half-Heusler NiTbSb, at 600 K by r2SCAN meta-GGA → cubic forces at classical thermal displacements percent of harmonic 20, four phonon percent of heat carrying phonons scattering 14, tunnelling percent of conductivity 3
MgTi4Ag2Zn [R-3m] by PET-OMat-S (machine-learned potential) → lowest optical phonon at the zone centre (negative if imaginary) 63.45 cm⁻¹
ULiGeO5 [C2/c, monoclinic] by r2SCAN+U shifted to the HSE06 gap → refractive index at long wavelengths 1.87, electronic permittivity 3.50, refractive index at 589 nm 1.91, birefringence at long wavelengths 0.073, birefringence at 589 nm 0.081, Abbe number 35
IrNa2KBr6 [R3, rhombohedral] by r2SCAN+rVV10 shifted to the HSE06 gap → refractive index at 589 nm (across c) 1.92, refractive index at 589 nm (along c) 1.94
GaIrTi2 [Cmmm, orthorhombic] by r2SCAN meta-GGA → interband ε2 (3 eV) 16, interband ε2 (5 eV) 12
CuYBaTeS2 [Cmcm, orthorhombic] by r2SCAN+rVV10 → field gradient Vzz (S) 4.16 ×10²¹ V/m², field gradient's asymmetry (S) 0.37, quadrupole coupling size (S) 6.97 MHz, highest NQR line (S) 3.57 MHz
CuRh2Zr3 [Cmmm, orthorhombic] by r2SCAN meta-GGA → field gradient Vzz (Rh) -2.31 ×10²¹ V/m², field gradient's asymmetry (Rh) 0.88, field gradient Vzz (Cu) -2.60 ×10²¹ V/m², field gradient's asymmetry (Cu) 0.03, quadrupole coupling size (Cu) 13.8 MHz, highest NQR line (Cu) 6.92 MHz
Pt3CoY2Si4 [P-4m2, tetragonal] by r2SCAN meta-GGA → largest spin moment within a sphere 1.27 μB
Cd5TeS4 [I-4m2, tetragonal] by r2SCAN + spin-orbit coupling → r2SCAN gap with the coupling 0.79 eV [experiment: CdS0.8Te0.2 (alloy, wurtzite, P63mc): optical gap = 2.0 eV (film, direct allowed transition, optical transmission)]
CuSi [Pm-3m, cubic] by RPA@r2SCAN → formation energy 0.42 eV/atom
AlPrO3 [R-3c, rhombohedral], at 600 K by r2SCAN meta-GGA → median free path (heat carriers) 1.6 nm, median speed (heat carriers) 3.4 km/s, median lifetime (heat carriers) 0.47 ps
AlCaSiN3 [P21, monoclinic], (100) surface plane, 4.9 Å film by r2SCAN+D3(BJ) → calculated band gap 2.36 eV [experiment: bulk AlCaSiN3 (orthorhombic, Cmc21): band gap = 4.91 eV]
Zn2BeSSe2 [Imm2, orthorhombic] by DFT (PBEsol) → hole mass (harmonic mean over directions) 0.328 m_e, shear modulus (Hill average) 36.06 GPa, Young's modulus (Hill average) 93.15 GPa, Poisson's ratio (Hill average) 0.291, longitudinal speed of sound in a polycrystal 5.110 km/s
RaIrF6 [R-3] by r2SCAN meta-GGA → field gradient Vzz (Ra) -9.57 ×10²¹ V/m², field gradient's asymmetry (Ra) 0.50, field gradient Vzz (F) 17.5 ×10²¹ V/m², field gradient's asymmetry (F) 0.18
amorphous Se0.38Ge0.35Te0.27 by r2SCAN+rVV10 (remark: a learned potential made the glass) → harmonic heat capacity (500 K) 0.273 J/(g K), harmonic heat capacity (600 K) 0.274 J/(g K)
Ir2USi2 [I4/mmm, tetragonal] by r2SCAN meta-GGA → interband ε2 (3 eV) 13, interband ε2 (5 eV) 9.7